AuNi3Sn4 (space group C2/m) was studied in DFT-PBE, where its cell volume equals 302.9 Å³ and its number of atoms in the cell equals 16.

TaScN2 (space group P63/mmc) was studied in r2SCAN+rVV10, where its unit cell volume equals 85.28 Å³ and its number of formula units Z equals 2.

Within GFN1-xTB (tight binding), CuAg7 (space group Fm-3m) is found to have a unit cell volume of 587.7 Å³ and a number of atoms in the cell of 32.

InHfN2 (space group P4/mmm) was studied in vdW-DF2, where its unit cell volume equals 54.19 Å³ and its number of formula units Z equals 1.

CaBe2As2 (space group P-3m1) was studied in MACE-MPA-0 (machine-learned potential), where its cell volume V equals 90.49 Å³, its number of atoms in the cell equals 5 and its volume per atom equals 18.10 Å³.

Si17N21 (space group C2/m) was studied in DFT-r2SCAN, where its unit cell volume equals 1680 Å³, its number of atoms in the cell equals 152 and its volume per atom equals 11.05 Å³.

Within PET-OMAD-S (machine-learned potential), InGaBAlP4 (space group Pm) is found to have a unit cell volume of 152.2 Å³ and a number of formula units Z of 1.

Within DFT-r2SCAN, MgCo3Mn6O16 (space group P3m1) (remark: not the ground state) is found to have a unit cell volume of 262.6 Å³, a number of formula units Z of 1 and a volume per atom of 10.10 Å³.

Within PET-OMat-S+D3(BJ) (machine-learned potential), C4H8N2O2Se (space group P-1) is found to have a unit cell volume (34 atoms) of 330.1 Å³.

Within optB88-vdW, WNb4Ta3 (space group Pmmm) is found to have a cell volume of 142.8 Å³, a number of formula units Z of 1 and a volume per atom of 17.85 Å³.

NiTl2F6 (space group Fm-3m) was studied in DFT-r2SCAN, where its conventional cell volume equals 602.3 Å³, its number of formula units Z equals 4 and its volume per atom equals 16.73 Å³.

ZnAg2GeTe4 (space group I-4) was studied in HSE06+D3, where its cell volume equals 465.1 Å³, its number of atoms in the cell equals 16 and its volume per atom equals 29.07 Å³.

Pd3NiTi2HfAs4 (space group Pm) was studied in DFT-r2SCAN, where its volume of the unit cell equals 182.1 Å³, its number of formula units Z equals 1 and its volume per atom equals 16.55 Å³.

MgGeN2 (space group R3m) was studied in rev-vdW-DF2, where its unit cell volume (hexagonal axes) equals 145.0 Å³ and its number of atoms in the cell equals 12.

Within HSE06+D3(BJ), NbTe2 (space group Fmm2) is found to have a volume of the unit cell of 293.1 Å³, a number of formula units Z of 4 and a volume per atom of 24.43 Å³.

Within DFT-r2SCAN, In9Ni2 (space group P2/m) is found to have a volume of the conventional unit cell of 251.1 Å³ and a number of formula units Z of 1.